crystal & space group & functional & result \\
\hline
monoclinic Ba1 Mn2 O14 Si4 Sr2 & C2 & r2SCAN+U & density of states effective mass for electrons 3.8 m₀; effective density of states at the conduction band edge at 300 K 1.8e+20 per cm³; splitting between the lowest CB and the next like-spin CB 0.59 eV; energy of the opposite-spin conduction band minimum above the CBM 1.80 eV; hole effective mass m$_{p}$* 12 m₀; valence-band density-of-states effective mass 13 m₀ \\
monoclinic Ca1 Ga3 La1 O7 & P2$_{1}$ & r2SCAN & density of states effective mass for electrons 0.41 m₀; effective density of states at the conduction band edge at 300 K 6.7e+18 per cm³; energy separation to the next conduction band 1.30 eV; hole effective mass m$_{p}$* 3.9 m₀; valence-band density-of-states effective mass 4.3 m₀; VB effective density of states at 300 K 2.2e+20 per cm³ \\
orthorhombic Hf1 Se5 Sr2 Zn1 & Cmc2$_{1}$ & r2SCAN+rVV10 & density of states effective mass for electrons 0.86 m₀; effective density of states at the conduction band edge at 300 K 2e+19 per cm³; energy separation to the next conduction band 0.22 eV; hole effective mass m$_{p}$* 0.82 m₀; valence-band density-of-states effective mass 0.93 m₀; VB effective density of states at 300 K 2.2e+19 per cm³ \\
orthorhombic Co1 La4 Li1 O8 & Cmmm & r2SCAN+U & density of states effective mass for electrons 17 m₀; effective density of states at the conduction band edge at 300 K 1.7e+21 per cm³; splitting between the lowest CB and the next like-spin CB 0.07 eV; hole effective mass m$_{p}$* 6.1 m₀; valence-band density-of-states effective mass 7.9 m₀; VB effective density of states at 300 K 5.5e+20 per cm³ \\